Calculations on AgHg3BiO6 [R-3c, #167] with PBEsol yield a cell volume (hexagonal axes) of 1051 Å³ and a number of atoms in the cell of 66.

Calculations on Rb2TiSe3 [Cmcm, #63] with PBE yield a conventional cell volume (Z = 4) of 799.7 Å³ and a volume per atom of 33.32 Å³.

With r2SCAN, we obtain for VBO4 [I-4] a unit cell volume (12 atoms) of 168.1 Å³.

With PET-OMat-S (machine-learned potential), we obtain for HgSb2S2Cl2 [C2/m, #12] (remark: doubtful: it relaxed to a cell whose proportions differ from the given one's by over 8%) a volume of the unit cell of 433.0 Å³ and a number of formula units Z of 2.

With PET-MAD-S 1.6 (machine-learned potential), we obtain for double perovskite barium magnesium tungstate a cell volume of 532.8 Å³ and a number of formula units Z of 4.

With GFN1-xTB (tight binding), we obtain for InGaN2 [P3m1, #156] a volume of the unit cell of 179.5 Å³ and a number of formula units Z of 3.

Calculations on Ni2GeS4 [I-42m, #121] with PBEsol yield a volume of the conventional unit cell of 247.7 Å³, a number of atoms in the cell of 14 and a volume per atom of 17.70 Å³.

With r2SCAN+rVV10, we obtain for Fr2SnTeS2 [C2/m, #12] a volume of the unit cell (Z = 4) of 971.3 Å³ and a volume per atom of 40.47 Å³.

With PET-OMat-S (machine-learned potential), we obtain for TiZnAl [P6_3/mmc, #194] a cell volume V (6 atoms) of 93.81 Å³ and a volume per atom of 15.63 Å³.

With r2SCAN, we obtain for TaNb5V4 [Amm2] a volume of the unit cell of 323.5 Å³ and a number of formula units Z of 2.

With PET-OMat-S (machine-learned potential), we obtain for MnCrIr2 [P2/m, #10] a unit cell volume (Z = 2) of 103.4 Å³.

With r2SCAN, we obtain for Dion–Jacobson layered perovskite CsBa2Ta3O10 a conventional cell volume (Z = 1) of 249.8 Å³.

With r2SCAN, we obtain for Rb3Pm2DyO6 [C2/m, #12] a unit cell volume of 432.2 Å³, a number of formula units Z of 2 and a volume per atom of 18.01 Å³.

With rSCAN, we obtain for RbLiI2 [Cmcm, #63] a unit-cell volume of 646.4 Å³ and a number of formula units Z of 4.

Calculations on BaPdO2 [Cmcm, #63] with r2SCAN yield a unit cell volume (16 atoms) of 304.0 Å³.

Calculations on RbBiCuBr6 [P1, #1] with r2SCAN+U+rVV10 yield a unit cell volume (9 atoms) of 311.8 Å³ and a volume per atom of 34.65 Å³.